DFT results

Calculations on Ba2CoGa3O8 (P21) with PBE+U yield a magnetic moment of 0.00 μB per formula unit. Calculations on Cd10Ga3O16 (R-3m) with r2SCAN meta-GGA (remark: the magnetic order is undecided) yield a total spin moment of 3.00 μB/formula unit. With N12, we obtain for tetragonal Sc-Co-Ni-Zn compound Sc6Co3NiZn2 (I4mm) (remark: another spin order may be lower) a total magnetic moment per formula unit of 0.54 μ_B. Calculations on rhombohedral sodium tantalum oxide (NaTaO2) (R3m) with r2SCAN meta-GGA yield a magnetic moment per formula unit of 0.00 μB. With r²SCAN+rVV10, we obtain for cubic rubidium tin oxide (Rb2Sn2O3) (I213) a total magnetic moment per formula unit of 0.00 μB. Calculations on TiW4C5 (R-3m) with r2SCAN meta-GGA yield a magnetic moment per formula unit of 0.00 μB. Calculations on orthorhombic Ba-Pt compound Ba4Pt (Cmce) with r²SCAN+rVV10 yield a total spin moment of 0.32 μB/formula unit. With PBE+U, we obtain for trigonal VLi2OF5 (P31) a magnetic moment of 0.00 μB per formula unit.